Computed values

HSE06 hybrid DFT run on AgAuSn4 (space group P4/mmm) finished: lowest optical phonon at the zone centre (negative if imaginary) = 30.95 cm⁻¹
r2SCAN+rVV10 run on Im-3m Li(110)/C2/m Nb2Se(001), lattice match 2 finished: work of separation = 1.18 J/m², shortest distance across = 2.41 Å, contact potential = -0.463 eV
HSE06 hybrid DFT run on Er2Li3NdSe6 (space group C2/m) (remark: 4f levels left out) finished: calculated least direct gap = 2.89 eV
r2SCAN meta-GGA run on Cr2N4NbW4Zr (space group I4mm), ε_[001] = +2.4%, uniaxial finished: density of states within about 0.4 eV of the Fermi level = 0.359 states/eV per atom, uniaxial stress, positive in tension = 9.220 GPa
GFN1-xTB (tight binding) run on InAl2PAs2 (space group I-4m2) (remark: without LO-TO splitting) finished: highest zone-center phonon frequency = 396 cm⁻¹
r2SCAN+rVV10 run on As2PSb (space group Pm), Sb-121 Mossbauer data finished: isomer shift against InSb (Sb) = -3.32 mm/s, quadrupole coupling (Sb) = 7.07 mm/s, field gradient Vzz (Sb) = -16.1 ×10²¹ V/m², field gradient's asymmetry (Sb) = 0.25
DFT (PBEsol) run on MgMnCoPt (space group P-42m) finished: density = 10.39 g/cm³, mean distance to the nearest neighbour = 2.555 Å, lattice constant a = 5.959 Å, lattice constant c = 5.999 Å
optPBE-vdW run on Ba2Ga3Si (space group P6/mmm), -2% biaxial strain in the (11-20) plane finished: volume = 27.5 Å³ per atom
r2SCAN meta-GGA run on BeK2S2 (space group Ibam) finished: quadrupole coupling size (Be) = 0.082 MHz, highest NQR line (Be) = 0.044 MHz, field gradient Vzz (S) = -3.91 ×10²¹ V/m², field gradient's asymmetry (S) = 0.17, quadrupole coupling size (S) = 6.55 MHz, highest NQR line (S) = 3.29 MHz
r2SCAN+rVV10 run on B2H4Li2O8 (space group P21/c) (remark: without LO-TO splitting) finished: highest zone-center phonon frequency = 3589 cm⁻¹
r2SCAN+rVV10 run on sulfur (S) (space group Cc) (remark: elastically unstable) finished: elastic constant (C46) = 5.0 GPa
r2SCAN with HSE06 band edges run on BeGeN2 (space group Pna21), Ge-on-Be antisite (GeBe) (remark: further charges may be stable) finished: emission width at 300 K (hole capture at charge 0) = 0.73 eV